Within r²SCAN, Ba7Gd3Y3PtTe12 (R3) (remark: the magnetic order is undecided) is found to have a net moment of 7.02 μB/formula unit.